[self-consistent phonons (a learned potential corrected by r2SCAN, on DFT's structure as the potential relaxed it when warm)] triclinic Ag2CuAsO4 (P1): SCPH stabilisation temperature with a machine-learned force field corrected to the r2SCAN level = 0.0 K, anharmonicity score at room temperature for classical nuclei from SCPH with an r²SCAN-corrected ML potential = 0.27, static ω of the softest cell-doubling phonon (T = 300 K, SCPH, r²SCAN-corrected ML potential) = 24 cm-1, static-limit frequency of the softest q = 0 optical phonon at room temperature from SCPH with a machine-learned force field corrected to r²SCAN = 58 cm-1, static ω of the lowest optical phonon at Γ (if polar, T = 300 K, SCPH, r²SCAN-corrected ML potential) = 58 cm-1, SCPH lowest static phonon frequency of the superlattice at room temperature with an interatomic potential corrected to the r2SCAN level = 24 cm-1